DFT results

According to r2SCAN meta-GGA, LaAuOS (Cmme) has a second-order elastic constant C44 of 18.1 GPa, a second-order elastic constant C55 of 44.2 GPa and a second-order elastic constant C66 of 39.4 GPa.
At the r2SCAN meta-GGA level, CaLaZnGe (F-43m) shows a second-order elastic constant C11 of 79.5 GPa, a second-order elastic constant C12 of 38.5 GPa and a second-order elastic constant C44 of 38.2 GPa.
According to r2SCAN meta-GGA, SrIn(PO4)2 (C2/m) has a second-order elastic constant C44 of 44.0 GPa, a second-order elastic constant C55 of 35.9 GPa, a second-order elastic constant C66 of 22.8 GPa, a second-order elastic constant C15 of -19.6 GPa, a second-order elastic constant C25 of -13.4 GPa and a second-order elastic constant C35 of -6.2 GPa.
At the r²SCAN+rVV10 level, BaAu2SnSe4 (I222) shows a second-order elastic constant C11 of 68.2 GPa, a second-order elastic constant C12 of 33.2 GPa, a second-order elastic constant C13 of 19.3 GPa, a second-order elastic constant C22 of 36.7 GPa, a second-order elastic constant C23 of 24.1 GPa and a second-order elastic constant C33 of 42.3 GPa.
At the r2SCAN meta-GGA level, TbPtSb (F-43m) shows a second-order elastic constant C11 of 180 GPa, a second-order elastic constant C12 of 73.5 GPa and a second-order elastic constant C44 of 52.5 GPa.
At the r2SCAN meta-GGA level, Zr2NiPdCu2Al2 (P-4m2) shows a second-order elastic constant C11 of 217 GPa, a second-order elastic constant C12 of 110 GPa, a second-order elastic constant C13 of 131 GPa, a second-order elastic constant C33 of 192 GPa, a second-order elastic constant C44 of 49.7 GPa and a second-order elastic constant C66 of 34.0 GPa.
At the r²SCAN+rVV10 level, C23H32O6 (P1) shows a second-order elastic constant C44 of 12.7 GPa, a second-order elastic constant C55 of 5.7 GPa, a second-order elastic constant C66 of 4.3 GPa, a second-order elastic constant C14 of 0.0 GPa, a second-order elastic constant C15 of -4.2 GPa and a second-order elastic constant C16 of 1.4 GPa.
According to r2SCAN meta-GGA, CaBiO3 (R3) has a second-order elastic constant C11 of 195 GPa, a second-order elastic constant C12 of 105 GPa, a second-order elastic constant C13 of 62.6 GPa, a second-order elastic constant C33 of 126 GPa, a second-order elastic constant C44 of 50.1 GPa and a second-order elastic constant C14 of 0.6 GPa.
According to r2SCAN meta-GGA, TbCl2F (C2/c) has a second-order elastic constant C46 of -16.2 GPa.
According to r²SCAN+rVV10, TiNb2S6 (C2/m) has a second-order elastic constant C11 of 49.4 GPa, a second-order elastic constant C12 of 20.4 GPa, a second-order elastic constant C13 of 29.6 GPa, a second-order elastic constant C22 of 171 GPa, a second-order elastic constant C23 of 26.6 GPa and a second-order elastic constant C33 of 130 GPa.
At the r²SCAN+rVV10 level, Co2VS3 (P21/m) shows a second-order elastic constant C44 of 46.6 GPa, a second-order elastic constant C55 of 32.4 GPa, a second-order elastic constant C66 of 21.3 GPa, a second-order elastic constant C15 of 11.7 GPa, a second-order elastic constant C25 of 5.9 GPa and a second-order elastic constant C35 of 38.7 GPa.
According to r2SCAN meta-GGA, AgCu2SbSe4 (I-42m) has a second-order elastic constant C11 of 74.1 GPa, a second-order elastic constant C12 of 52.0 GPa, a second-order elastic constant C13 of 51.2 GPa, a second-order elastic constant C33 of 74.2 GPa, a second-order elastic constant C44 of 24.8 GPa and a second-order elastic constant C66 of 29.4 GPa.
According to r2SCAN meta-GGA, ZrNi2Si2 (P4/nmm) has a second-order elastic constant C11 of 294 GPa, a second-order elastic constant C12 of 96.1 GPa, a second-order elastic constant C13 of 166 GPa, a second-order elastic constant C33 of 246 GPa, a second-order elastic constant C44 of 99.0 GPa and a second-order elastic constant C66 of 79.7 GPa.
According to r2SCAN meta-GGA, Ru2As3P (Pm) has a second-order elastic constant C44 of 83.5 GPa, a second-order elastic constant C55 of 154 GPa, a second-order elastic constant C66 of 156 GPa, a second-order elastic constant C15 of -2.6 GPa, a second-order elastic constant C25 of -1.5 GPa and a second-order elastic constant C35 of -5.7 GPa.
According to r2SCAN meta-GGA, Ca2Au3ZnGa4 (P-4m2) has a second-order elastic constant C11 of 108 GPa, a second-order elastic constant C12 of 50.7 GPa, a second-order elastic constant C13 of 77.2 GPa, a second-order elastic constant C33 of 118 GPa, a second-order elastic constant C44 of 23.7 GPa and a second-order elastic constant C66 of 22.5 GPa.
At the r2SCAN meta-GGA level, Ta3Au4 (I4/mmm) (remark: elastically unstable) shows a second-order elastic constant C11 of 195 GPa, a second-order elastic constant C12 of 251 GPa, a second-order elastic constant C13 of 163 GPa, a second-order elastic constant C33 of 309 GPa, a second-order elastic constant C44 of 90.9 GPa and a second-order elastic constant C66 of 116 GPa.
According to r2SCAN meta-GGA, Re2Al (I4/mmm) has a second-order elastic constant C11 of 464 GPa, a second-order elastic constant C12 of 175 GPa, a second-order elastic constant C13 of 216 GPa, a second-order elastic constant C33 of 348 GPa, a second-order elastic constant C44 of 193 GPa and a second-order elastic constant C66 of 213 GPa.
At the r2SCAN meta-GGA level, SrVCoP2 (I-4m2) shows a second-order elastic constant C11 of 158 GPa, a second-order elastic constant C12 of 45.8 GPa, a second-order elastic constant C13 of 60.2 GPa, a second-order elastic constant C33 of 96.8 GPa, a second-order elastic constant C44 of 35.7 GPa and a second-order elastic constant C66 of 65.1 GPa.
According to r2SCAN meta-GGA, HgAl2S4 (I-4) has a second-order elastic constant C11 of 62.6 GPa, a second-order elastic constant C12 of 29.7 GPa, a second-order elastic constant C13 of 36.6 GPa, a second-order elastic constant C33 of 63.2 GPa, a second-order elastic constant C44 of 33.5 GPa and a second-order elastic constant C66 of 31.5 GPa.
At the r²SCAN+rVV10 level, BaWS4 (P21/c) shows a second-order elastic constant C11 of 67.7 GPa, a second-order elastic constant C12 of 16.0 GPa, a second-order elastic constant C13 of 20.3 GPa, a second-order elastic constant C22 of 56.3 GPa, a second-order elastic constant C23 of 10.4 GPa and a second-order elastic constant C33 of 52.0 GPa.
At the r2SCAN meta-GGA level, CsAsOF4 (P21/c) shows a second-order elastic constant C44 of 10.7 GPa, a second-order elastic constant C55 of 8.9 GPa, a second-order elastic constant C66 of 12.4 GPa, a second-order elastic constant C15 of 2.4 GPa, a second-order elastic constant C25 of -1.7 GPa and a second-order elastic constant C35 of 6.4 GPa.
At the r²SCAN+rVV10 level, IrSb3S6 (P21/m) shows a second-order elastic constant C44 of 27.6 GPa, a second-order elastic constant C55 of 15.4 GPa, a second-order elastic constant C66 of 21.9 GPa, a second-order elastic constant C15 of 0.0 GPa, a second-order elastic constant C25 of 0.6 GPa and a second-order elastic constant C35 of 3.7 GPa.
According to r2SCAN meta-GGA, MnPdSb4 (P2/m) has a second-order elastic constant C11 of 98.2 GPa, a second-order elastic constant C12 of 67.5 GPa, a second-order elastic constant C13 of 44.5 GPa, a second-order elastic constant C22 of 69.9 GPa, a second-order elastic constant C23 of 32.7 GPa and a second-order elastic constant C33 of 146 GPa.
At the r2SCAN meta-GGA level, Ti2CoIr (P4/mmm) shows a second-order elastic constant C11 of 346 GPa, a second-order elastic constant C12 of 118 GPa, a second-order elastic constant C13 of 146 GPa, a second-order elastic constant C33 of 320 GPa, a second-order elastic constant C44 of 105 GPa and a second-order elastic constant C66 of 98.6 GPa.
At the r2SCAN meta-GGA level, SrAu6Zn (P4/mmm) (remark: elastically unstable) shows a second-order elastic constant C11 of 90.1 GPa, a second-order elastic constant C12 of 95.7 GPa, a second-order elastic constant C13 of 91.0 GPa, a second-order elastic constant C33 of 132 GPa, a second-order elastic constant C44 of 26.9 GPa and a second-order elastic constant C66 of 6.1 GPa.
At the r2SCAN meta-GGA level, Sc2Ni6Ga (C2/m) shows a second-order elastic constant C11 of 244 GPa, a second-order elastic constant C12 of 118 GPa, a second-order elastic constant C13 of 98.6 GPa, a second-order elastic constant C22 of 236 GPa, a second-order elastic constant C23 of 138 GPa and a second-order elastic constant C33 of 216 GPa.
At the r2SCAN meta-GGA level, ZnPdPt2O6 (Cmmm) shows a second-order elastic constant C11 of 352 GPa, a second-order elastic constant C12 of 152 GPa, a second-order elastic constant C13 of 127 GPa, a second-order elastic constant C22 of 365 GPa, a second-order elastic constant C23 of 153 GPa and a second-order elastic constant C33 of 368 GPa.
According to r2SCAN meta-GGA, Tm2Au (Pnma) has a second-order elastic constant C44 of 39.9 GPa, a second-order elastic constant C55 of 16.1 GPa and a second-order elastic constant C66 of 39.2 GPa.
At the r²SCAN+U level, CaNiF4 (C2/c) shows a second-order elastic constant C46 of -3.0 GPa.
According to r2SCAN meta-GGA, GaAs3O9 (Cc) has a second-order elastic constant C46 of 0.5 GPa.
At the r²SCAN+rVV10 level, antimonselite (antimony selenide) shows a second-order elastic constant C44 of 5.9 GPa, a second-order elastic constant C55 of 13.0 GPa and a second-order elastic constant C66 of 9.9 GPa.
According to r2SCAN meta-GGA, copper(I) hexafluorophosphate (Fm-3m) has a second-order elastic constant C11 of 52.8 GPa, a second-order elastic constant C12 of 38.3 GPa and a second-order elastic constant C44 of 2.8 GPa.